Simulation summary

At the r²SCAN level, TmAuAl4Ge2 (R-3m) shows an E_f of -0.49 eV atom⁻¹. At the r²SCAN level, RbCuO (Cmcm) shows a theoretical Kane energy at the minimum direct band gap of 0.00 eV. According to r²SCAN, AgSn2SbTe4 (R-3m) has a net magnetic moment μ of 0.00 μB per atom. According to PBE+D3, Li2O (Fm-3m) (-3% biaxial strain in the (001) plane) has an elastic strain energy of 10.59 meV atom⁻¹ and a half-trace of the in-plane stress tensor (compression negative) of -7.493 GPa. At the r²SCAN level, MgZrS2 (P63/mmc) shows an average volume per atom of 17.7 A^3/atom. According to PBEsol, Ti2AlB (P6_3/mmc) has a theoretical density of 3.766 g cm⁻³, a ⟨dNN⟩ of 2.354 angstrom, a lattice parameter along the a axis of 3.120 angstrom, a cell parameter along the c axis of 13.97 angstrom and a mean bond length between the B site and its 6 nearest neighbours of 2.169 angstrom. At the PET-OMAD-S (machine-learned potential) level, Mg2ZnTe3 (I-4m2) shows an average volume per atom of 31.5 A^3/atom. According to PBEsol, L11 PtCu (R-3m) has a near-Fermi-level density of states (DOS, window half-width ≈ 0.2 eV) of 0.419 states/eV per atom and a mean magnitude of the group velocity on the Fermi surface of 7.490 10⁵ m/s. At the r²SCAN level, ZrPdAl (P-62c) shows an average volume per atom of 17.7 A^3/atom. At the r²SCAN level, the ScRh3B2 (20-21) surface (P6/mmm) shows a γ_surf of 2.00 J/m^2. At the PW91 level, B2 TiCu (Pm-3m) shows a mean magnitude of the group velocity on the Fermi surface of 3.052 10⁵ m/s and a maximum spin magnetic moment on a single atom of 0.581 μ_B. At the SevenNet-l3i5+D3(BJ) (machine-learned potential) level, ordered Al1.5In0.5PO5 (P1) shows a bulk modulus K of 105 GPa. According to HSE06, CaSmAlO4 (I4mm) (remark: 4f levels left out) has a theoretical band gap Eg of 4.86 eV. According to r2SCAN+rVV10, Lu2BiCl2 (P-3m1) has an average volume per atom of 26.7 A^3/atom. According to r²SCAN, Nb2CoNi (Pmmm) (with the lattice vectors of Mo2CoNi) has a theoretical band gap Eg of 0.00 eV. At the r²SCAN level, SrRhH3 (Pm-3m) shows an ω_log of 76.5 meV and a r2SCAN product λ⟨ω²⟩ of EPC constant and mean square phonon frequency of 2178 meV².